With r²SCAN+rVV10 with HSE06 band edges, we obtain for a cubic Ta(110) contact to hexagonal AlN(11-20), fit 2 (remark: this method failed a lab check: a barrier's change between two metals on one substrate) an electron barrier of 2.24 eV and a hole barrier of 3.41 eV. With r²SCAN with HSE06 band edges, we obtain for YAs in contact with 4H-SiC(0001) (remark: this method failed its lab check) an electron barrier of 1.68 eV and a hole barrier of 1.45 eV.